Formula, Space group, Method, Remark, Result
Ag2Fe3Ge, R-3m, PET-OMat-S (machine-learned potential), not the ground state, conventional cell volume (hexagonal axes) 261.7 Å³; number of atoms in the cell 18
Zr₅Ga, No. 123, MS-PBEl, -, unit cell volume 131.0 Å³; number of formula units Z 1; volume per atom 21.83 Å³
CSe2, Pa-3, LDA, -, cell volume V (12 atoms) 309.6 Å³
L12 TiRh₃, -, PBE, -, volume of the unit cell 57.04 Å³; number of formula units Z 1; volume per atom 14.26 Å³
La₂MnCrO₆, No. 14, r²SCAN+U, -, unit cell volume 240.4 Å³; number of formula units Z 2
VMoC₂, No. 194, r²SCAN, -, cell volume (8 atoms) 76.88 Å³; volume per atom 9.610 Å³
CsBe4AsP2, P4/mmm, r²SCAN+rVV10, -, cell volume (Z = 1) 140.1 Å³; volume per atom 17.51 Å³
Rb₂MgZnF₆, No. 123, PET-MAD-S 1.6 (machine-learned potential), -, unit-cell volume 135.9 Å³; number of formula units Z 1; volume per atom 13.59 Å³
C₂N₂O, No. 64, r²SCAN+D3(BJ), -, volume of the conventional unit cell 681.9 Å³; number of atoms in the cell 40
CePa, I41/amd, r²SCAN, -, cell volume V (8 atoms) 202.7 Å³
W₃S₇, No. 185, r²SCAN+rVV10, -, unit-cell volume (Z = 2) 413.0 Å³; volume per atom 20.65 Å³
Sn₂GeW₃O₁₅, No. 8, SevenNet-l3i5 (machine-learned potential), -, unit-cell volume 533.7 Å³; number of formula units Z 2
SrPtGe₂Si, No. 107, r²SCAN, -, cell volume V (Z = 2) 198.2 Å³; volume per atom 19.82 Å³
ZrSn₂O₆, No. 162, PET-OMAD-S (machine-learned potential), -, volume of the conventional unit cell 109.8 Å³; number of atoms in the cell 9
Th₂SiGeO₈, No. 119, PBEsol, -, unit-cell volume 331.3 Å³; number of formula units Z 2; volume per atom 13.81 Å³
Li₁₆In₂S₇, No. 139, r²SCAN, -, unit cell volume 817.0 Å³; number of atoms in the cell 50
Cs₂InV₂F₇, No. 139, r²SCAN+U, -, conventional cell volume (24 atoms) 415.7 Å³
SnCdTe₂, No. 156, r²SCAN+rVV10, -, unit cell volume (Z = 2) 294.3 Å³
Pb6Sn4SeS3Te6, C2, MACE-MPA-0 (machine-learned potential), -, unit cell volume 1263 Å³; number of atoms in the cell 40
In₂SnS, No. 122, MACE-MPA-0+D3(BJ) (machine-learned potential), -, cell volume V 485.8 Å³; number of atoms in the cell 16
BaYNb₆Cl₁₈, No. 146, r²SCAN, -, "unit cell volume (hexagonal axes, 78 atoms) 1912 Å³"
Ba₂Sr₂Au₃, No. 199, r²SCAN+rVV10, -, unit cell volume (Z = 4) 931.6 Å³
YNb₂Ru₃, No. 123, PBEsol, -, unit cell volume (6 atoms) 100.4 Å³
Au₂TeO₆, No. 14, r²SCAN+D4, -, volume of the unit cell 218.0 Å³; number of formula units Z 2; volume per atom 12.11 Å³